Crystal & Symmetry & System & Theory & Remark & Result \\
\hline
BiScS$_3$ & P2$_1$/m & temperature: 300 & r2SCAN+rVV10 & - & c-axis phonon thermal conductivity κ$_{ph}$ at T = 300 K (Boltzmann transport equation, r²SCAN meta-GGA) 1.47 W m⁻¹ K⁻¹ \\
SrSc$_2$O$_4$ & Pnma & Fe replacing Sc ($\mathrm{Fe_{Sc}}$), Wyckoff position 4c at (0.07, 0.25, 0.39), growth conditions giving the defect its lowest formation energy & r2SCAN with HSE06 band edges & further charges may be stable & defect formation energy E^f for a mid-gap Fermi level 0.64 eV \\
Fm-3m CaS(100) with a Pbam PbZrO$_3$(001) overlayer & - & - & r2SCAN+rVV10 with HSE06 band edges & - & valence-band offset (PbZrO$_3$ minus CaS) -0.798 eV; conduction-band offset (PbZrO$_3$ minus CaS) -0.660 eV \\
Co2ZrSi2 & I4/mmm & +3% biaxial strain in the (100) plane & DFT-r2SCAN & - & electronic DOS in a window of about ±0.2 eV centered on the Fermi energy 0.456 states/eV per atom; mean in-plane stress σ$_∥$ (positive = tensile) 10.04 GPa \\
Sr$_3$Sb$_2$ & Pnma & - & r2SCAN+rVV10 & - & calculated direct band gap 1.18 eV; bandgap calculated with spin–orbit coupling (SOC) 1.04 eV \\
MgNbFeIr & F-43m & - & r2SCAN with spin–orbit coupling & - & MAE/V -6.16 MJ/m³; E$_{MCA}$ -2.3 meV per magnetic atom \\
Tl$_3$SmAc$_2$Se$_6$ & C2/m & - & r2SCAN+rVV10 & - & energy offset between the first and second valence bands 0.98 eV \\
KCuSe (11-23) & P6$_3$/mmc & - & DFT-r2SCAN & - & surface formation energy 0.4 J m-2 \\
NdAu2Ge2 (neodymium gold germanide) & No. 139 & - & DFT-r2SCAN & - & zz component of the Ge electric-field-gradient tensor in its principal axis system 3.65 ×10²¹ V/m²; Ge quadrupolar asymmetry parameter η$_Q$ 0.00; size of the Ge NMR quadrupolar coupling C$_Q$ 17.3 MHz; highest-frequency Ge NQR line 2.88 MHz \\
BaPu(PO4)2 & C2/m & - & r2SCAN+U & - & modulus of the Pu atomic spin moment with SO coupling 3.38 μ_B; net spin moment with SOC 3.85 μB per formula unit \\
Ag2Mn2GeS6 & C2/m & - & r2SCAN with spin–orbit coupling & - & MAE/V 0.53 MJ/m³; E$_{MCA}$ 0.35 meV per magnetic atom \\
BaPdTeO$_6$ & P312 & O monovacancy ($\mathrm{V_{O}}$) & r2SCAN with HSE06 band edges & - & charge-state transition level (1-/2-) referenced to the VBM 3.24 eV; charge-state transition level (1-/2-) under the CBM 0.08 eV \\
M'-YTaO$_4$ & P2/c & Cl replacing O ($\mathrm{Cl_{O}}$), 4g (0.25, 0.08, 0.6), in the defect's most favourable growth limit & r2SCAN with HSE06 band edges & - & defect formation energy E^f for a mid-gap Fermi level 0.99 eV \\
Rb$_3$Tl$_2$Br$_9$ & P-3m1 & - & r2SCAN+rVV10 & - & electron effective mass 0.17 m_0 \\
K$_3$LaNd$_2$Te$_6$ & C2/m & - & r2SCAN+rVV10 & 4f levels left out & hull distance 0.0 meV per atom; volumetric mass density 4.85 g/cm^3; formation energy per atom including spin-orbit coupling -1.685 eV/atom \\
CdPbF$_6$ & R-3 & - & DFT-r2SCAN & - & volumetric mass density 5.767 g/cm^3; average nearest-neighbor distance 2.095 Å; d$_{min}$(F–first shell) 2.077 Å; distance from fluorine to the furthest atom in its first coordination sphere 2.222 Å \\
CuPO$_3$ & R-3 & - & DFT-r2SCAN & - & m$_e$* in the ab plane 0.89 m_0; m$_e$*[001] 1.2 m_0 \\
LaCoGa$_3$ & I4mm & - & DFT-r2SCAN & - & number of electrons in occupied 5d states per La atom 2.2; lanthanum 5d band centre (filled states only, Fermi level at zero) -2.36 eV; number of electrons in occupied 4f states per La atom 0.2; lanthanum 4f band centre (filled states only, Fermi level at zero) -1.43 eV; number of electrons in occupied 3d states per Co atom 7.8; cobalt 3d band centre (filled states only, Fermi level at zero) -1.79 eV \\
Zr4CAs2N & P-3m1 & - & DFT-r2SCAN & - & ρλ product along the least favorable axis 33.1 ×10⁻¹⁶ Ω m² \\
Li3PaGe2Se6 & C2/m & - & r2SCAN shifted to the HSE06 gap & - & calculated optical absorption onset relative to E$_g$ 0.42 eV; direct optical absorption onset E$_{onset}$ at 10 μm⁻¹ 2.49 eV; α$_{direct}$ at λ = 589 nm 0.64 per μm; maximum theoretical PV efficiency for a 0.5-micrometer-thick absorber (direct absorption only) 16.4 % \\
InP & - & Ru interstitial migration, zinc-blende, 1+ charge state, unpaired electrons: 3 & RPA+ on r2SCAN's orbitals & The search reached its limit of time before it had tried every likely hop, so a lower path is likelier than usual & E$_{mig}$ for diffusion in three dimensions 0.56 eV \\
Sb$_2$SeBr & R-3m & - & r2SCAN+rVV10 & - & mean Bader charge on antimony atoms 0.58 e; mean Bader charge on selenium atoms -0.63 e; mean Bader charge on bromine atoms -0.53 e \\
ε-Bi$_2$O$_3$ & Pccn & Mg replacing Bi ($\mathrm{Mg_{Bi}}$) & r2SCAN with HSE06 band edges & - & emission linewidth at 300 K for electron capture by the 0 charge state 0.66 eV \\
Li$_4$Ta$_3$NbO$_{12}$ & R3 & lithium 1s core state, reference: lithium, in space group 229 & DFT-r2SCAN & - & core-level binding energy referenced to the VBM 52.48 eV; shift in binding energy -2.22 eV; initial-state contribution to the core-level shift -4.50 eV; final-state contribution to the core-level shift 2.28 eV \\
YZnSn2 & P4/mmm & - & DFT-r2SCAN & - & ρλ product along the least favorable axis 12.7 ×10⁻¹⁶ Ω m² \\
CuAu-I ordered InGaAs$_2$ & P-4m2 & Si–H defect pair ($\mathrm{Si_{Ga}}$–$\mathrm{H_{i}}$), ordered arrangement of the alloy atoms & DFT-r2SCAN & Si_Ga–H_i(+2) can rearrange into a lower defect & complex binding energy for $\mathrm{Si_{Ga}}$[1+] + $\mathrm{H_{i}}$[1+] -> ($\mathrm{Si_{Ga}}$-$\mathrm{H_{i}}$)[2+] (isolated defects minus complex) -0.20 eV \\
Ti4CoBi2 & I4/mcm & (101) surface, 10.9 Å film & DFT-PBEsol & - & surface formation energy 1.7 J m-2 \\
NiPtAl2 & P4/mmm & - & DFT-PBEsol & - & average volume per atom 13 Å^3/atom \\
Al$_x$Ga$_{1-x}$N (x = 0.625)–Al$_x$Ga$_{1-x}$N (x = 0.75) heterointerface grown on GaN(0001) & - & - & HSE06 with spin–orbit coupling & this method failed a lab check: barrier for holes & valence-band offset (Al$_{0.625}$Ga$_{0.375}$N minus Al$_{0.75}$Ga$_{0.25}$N) 0.0613 eV \\
Ti$_3$W/amorphous HfO$_2$ interface & - & - & DFT-r2SCAN & a learned potential made the glass; this method failed a lab check: effective work function on HfO₂ & gate electrode EWF 3.589 eV \\
CaLaPS (10-17) & R3m & outermost layer half a layer of Ca, subsurface P, from the bulk band edges & r2SCAN+rVV10 & - & surface ionisation energy 4.0 eV \\
Y$_3$ZnN & P4/mmm & - & DFT-PBEsol & - & volumetric mass density 5.696 g/cm^3; average nearest-neighbor distance 2.526 Å; lattice constant a 3.494 Å; c 8.262 Å; mean radius of the first coordination shell around the yttrium site 2.439 Å \\